DFT results

| Crystal | Symmetry | Theory | Result |
|---|---|---|---|
| Sc2TiN3 | I4/mmm | r²SCAN | degree of cancellation of the positive thermal expansivity contribution by negative-γ phonon modes at T = 300 K (r2SCAN meta-GGA) 0.00 %; direction-averaged CLTE at 300 K (full QHA with r2SCAN) 8.4 10⁻⁶/K; mean thermal pressure coefficient over 300–1000 K (r2SCAN) 6.55 MPa/K |
| SrZn2O3 | Immm | r²SCAN | degree of cancellation of the positive thermal expansivity contribution by negative-γ phonon modes at T = 300 K (r2SCAN meta-GGA) 0.00 %; direction-averaged CLTE at 300 K (full QHA with r2SCAN) 15.2 10⁻⁶/K; highest linear thermal expansivity over all directions at 300 K from r2SCAN 26.6 10⁻⁶/K; lowest principal thermal expansivity at 300 K from r²SCAN -2.5 10⁻⁶/K; coefficient of linear thermal expansion α along the lowest-expansion axis (300 K, r²SCAN) -2.5 10⁻⁶/K |